We ran r2SCAN+U on rhombohedral Mg₂FeRuO₆ [R3] (for T = 300 K) and found that its median MFP of heat-carrying phonons is 55 nm, its median group speed of heat-conducting phonon modes is 4.1 km/s and its median heat-carrier lifetime is 12 ps.
When the point defect F_O in tetragonal InO [I4/mmm] is calculated with r2SCAN with HSE06 band edges, the transition level ε(0/+) measured from the VBM is 1.61 eV and the transition level ε(0/+) measured down from the CBM is 0.02 eV.
We ran DFT-r2SCAN on orthorhombic K₂Be(C₂O₄)₂ [Pnma] and found that its potassium electric field gradient (V_zz) is -0.89 ×10²¹ V/m², its asymmetry parameter η of the K EFG tensor is 0.25, its K quadrupolar coupling magnitude is 1.30 MHz, its highest NQR transition frequency for K is 0.656 MHz, its beryllium electric field gradient (V_zz) is -0.25 ×10²¹ V/m² and its asymmetry parameter η of the Be EFG tensor is 0.00.
When Rb4AgZn3F12 [Im-3m] is calculated with DFT-r2SCAN, the 4p-projected electron count per Rb site in the occupied bands is 6.0, the mean energy of the filled rubidium 4p states measured from the Fermi level is -8.52 eV, the 4d-projected electron count per Ag site in the occupied bands is 9.4, the mean energy of the filled silver 4d states measured from the Fermi level is -2.52 eV, the 3d-projected electron count per Zn site in the occupied bands is 9.9 and the mean energy of the filled zinc 3d states measured from the Fermi level is -4.25 eV.
We ran r2SCAN+rVV10 on rhombohedral Ga₇Te₁₀ [R32] (for T = 300 K) and found that its cubic force at classical thermal amplitudes (% of harmonic) is 19, its percent 4-phonon contribution to τ⁻¹ of heat-carrying phonons is 18 and its percentage of lattice thermal conductivity from wave-like tunnelling is 8.
We ran r2SCAN+DMFT at 600 K with a fixed double counting, paramagnetic on orthorhombic Mn₂Fe₂AlB₄ [Immm] (double counting: fixed, bands: r2scan, kelvin: 600) and found that its gap in the paramagnetic DMFT spectral function is 0.0 eV, its max. long-lived local moment m_z (DMFT, PM phase) is 0.82 Bohr magnetons and its maximum root-mean-square z component of the instantaneous local moment in DMFT is 2.01 Bohr magnetons.
When orthorhombic La₂Fe₂In [Immm] is calculated with DFT-r2SCAN (remark: metallic, and in good metals electrons carry most of the heat), the Pugh's ratio B/G is 2.20, the longitudinal speed of sound is 3.63 km/s, the transverse sound velocity is 1.93 km/s, the mean acoustic wave velocity is 2.16 km/s, the Debye temperature θ_D is 222 K and the minimal lattice thermal conductivity (k_min) is 0.50 W/m·K.
We ran HISS on Sc4Au4Cu3Ag [I4mm] and found that its near-Fermi-level density of states (DOS, window half-width ≈ 0.4 eV) is 0.266 states/eV per atom and its mixing energy relative to ScAuAg and ScAuCu in the P4/mmm structure is 8.448 meV atom⁻¹.